Researchers measured UBe13 (normal state, extrapolated to 0 K) and found that its Sommerfeld coefficient is 1100 mJ/(mol K²).